First-principles data

Task: estimate the PBEsol result for tetragonal Ag₂CdGeTe₄ [I4̄].
Answer: lowest optical phonon frequency at Γ (imaginary shown as negative) 26.22 1/cm, mean κ_lat (T = 300 K) 1.570 W/m·K, phonon thermal conductivity perpendicular to the c-axis at 300 K 1.585 W/m·K, c-axis lattice thermal conductivity at 300 K 1.540 W/m·K and mean phonon thermal conductivity κ_ph at 300 K, excluding phonon-isotope scattering 1.580 W/m·K

Q: What does r2SCAN+rVV10 give for the In(101)/BaF₂(111) (fluorite type) interface (remark: this method failed a lab check: a work of adhesion's change between two substrates)?
A: The work of separation is 0.33 J m⁻², the adhesion work (no more than twice the surface energy of the metal) is 0.33 J m⁻² and the wetting angle θ is 111 degrees.

Q: What does r2SCAN give for orthorhombic Ag₂PSe₄ [Cmcm]?
A: The vibrational free energy at 50 K is 24 meV atom⁻¹, the vibrational free energy at 100 K is 16 meV atom⁻¹, the vibrational free energy at 200 K is -13 meV atom⁻¹, the vibrational free energy at 298 K is -53 meV atom⁻¹, the vibrational free energy at 600 K is -219 meV atom⁻¹ and the vibrational free energy at 1000 K is -499 meV atom⁻¹.

Task: estimate the r2SCAN+rVV10 result for a bilayer with PbI₂ on top of CdI₂.
Answer: E_b 8.55 meV Å⁻², interlayer separation 3.83 Å and interfacial dipole 0.00864 eV

Task: estimate the r2SCAN result for Ti2MoGe [P4/mmm].
Answer: electron occupation of the 4p subshell per germanium atom 3.2 and DOS-weighted average of E − E_F over occupied Ge 4p states -3.69 eV

Task: estimate the HSE06+BSE result for cubic Hf₃TiO₈ (hafnium titanium oxide) [P4̄3m].
Answer: E_b (lowest direct exciton) 0.770 eV, E_X (lowest bright state) 4.512 eV and BSE refractive index at 589 nm 2.327

Task: estimate the r2SCAN+U result for monoclinic ZnMn₃(P₂O₇)₂ [P2₁/c].
Answer: electric field gradient V_zz at Zn 11.9 ×10²¹ V/m², η_Q(Zn) 0.10, absolute value of the nuclear quadrupole coupling constant of zinc 35.1 MHz and highest nuclear quadrupole resonance frequency of zinc 10.5 MHz

Q: What does r2SCAN with HSE06 band edges give for a Mg vacancy defect in orthorhombic Mg₂InSbN₄ [Pmn2₁] (remark: further charges may be stable)?
A: The number of unpaired electrons per defect of charge +3 is 1, the number of unpaired electrons per defect of charge +2 is 0.00, the number of unpaired electrons per defect of charge 0 is 0.00 and the number of unpaired electrons per defect of charge -2 is 0.00.

Task: estimate the HSE06 result for a substitutional As impurity at the Si site in orthorhombic Cu₂CdSiS₄ [Pmn2₁] (1 in every 4 substituted).
Answer: length of lattice vector a 7.670 Å, lattice constant b 6.562 Å, unit-cell parameter c 6.304 Å, avg. dopant–NN distance (4 neighbors) 2.338 Å and change in average atomic volume 1.748 %

Task: estimate the r2SCAN result for monoclinic Y₂ScCrS₆ (yttrium scandium chromium sulfide) [P2₁/c].
Answer: theoretical band gap 1.49 eV

Q: What does r2SCAN give for monoclinic Ti₃Ni₂Pt₂As₄ (titanium nickel platinum arsenide) [Pm]?
A: The electron occupation of the 4s subshell per arsenic atom is 1.6, the DOS-weighted average of E − E_F over occupied As 4s states is -12.43 eV, the electron occupation of the 4p subshell per arsenic atom is 3.8 and the DOS-weighted average of E − E_F over occupied As 4p states is -4.68 eV.

Q: What does r2SCAN give for BaBiO(AsO4) [C2/m]?
A: The average net Bader charge per Ba atom is 1.64 e, the average net Bader charge per Bi atom is 1.96 e, the average net Bader charge per As atom is 2.78 e and the average net Bader charge per O atom is -1.28 e.

Task: estimate the PET-OMat-S (machine-learned potential) result for orthorhombic La-Ni-Sn compound La₂Ni₂Sn [Immm].
Answer: arithmetic mean of the Voigt and Reuss shear moduli 18.29 GPa, aggregate Young's modulus Y (VRH) 50.47 GPa, ν_VRH 0.379, polycrystalline P-wave velocity 3.524 km s⁻¹, speed of sound (shear waves, polycrystal) 1.553 km s⁻¹ and Debye temperature (elastic) 184.9 K

Task: estimate the r2SCAN+U result for monoclinic Rb₂NaMnO₄ (rubidium sodium manganese oxide) [P2₁/m] (300 K).
Answer: median free path of the heat carriers 3.2 nm, median phonon group velocity (heat-carrying modes) 2.0 km s⁻¹ and median relaxation time τ of the heat carriers 1.7 ps

Q: What does PBEsol give for monoclinic BePbSn₂Te₄ (beryllium lead tin telluride) [P2/m] (remark: without LO-TO splitting)?
A: The maximum zone-center phonon frequency (no LO-TO splitting) is 176 1/cm.

Task: estimate the r2SCAN result for orthorhombic Sr₂YZn₄Si₄ (strontium yttrium zinc silicide) [Immm].
Answer: ω_p 3.50 eV, root mean square (RMS) electron velocity on the Fermi surface 4.98 ×10⁵ m/s, ρλ 21.7 ×10⁻¹⁶ Ω m², lowest Drude plasma frequency 1.94 eV, largest principal value of ω_p 4.13 eV and product of resistivity and electron mean free path along the most favourable axis 16.5 ×10⁻¹⁶ Ω m²